Simulation summary

r2SCAN predicts that the Si-Si pair (Si_Y–Si_Y) in cubic yttrium oxide (Ia3̄, No. 206) (remark: the host may rearrange around Si_Y–Si_Y(+4)) has a transition level above valence band (+4/+3) of -0.28 eV.

r2SCAN gives Na3LiP2O7 (C2221) an energy above hull of 0.0 meV/atom, a cohesive energy of 4.88 eV/atom and a density of 2.72 g/cm³.

HSE06 predicts that the (110) surface of AgMg2AlS4 (I-42m) (ending in AgAlS2 over S, from the bulk band edges) has a surface electron affinity of 3.41 eV.

r2SCAN predicts that Ni2RuIrAl4 (R-3m) (remark: metallic, and in good metals electrons carry most of the heat) has a longitudinal sound speed of 5.56 km/s and a minimum lattice thermal conductivity of 1.1 W/(m K).

r2SCAN predicts that Al₃CoSc₃Ge₂ (P6̄2m, No. 189) has a volume of 16.8 Å³/atom.

r2SCAN+U predicts that CeCmCl₅ (P2₁/m, No. 11) has an electron mass (along b) of 5.6 m_e.

MS0 predicts that Ru₆WNbSi₄ (I4/mmm, No. 139) has a density of states within about 0.4 eV of the Fermi level of 0.446 states/eV per atom and an energy of mixing from WRu3Si2 and NbRu3Si2 in the P4/mmm structure of -2.513 meV/atom.

HSE06 gives a random alloy of MoSe1.5Te0.5 (P63/mmc) a gaps to the conduction edge at other points (K) of 1.52 eV.